DFT results

Task: estimate the r²SCAN result for AgAl5 (P-3m1).
Answer: cell volume (Z = 1) 96.90 Å³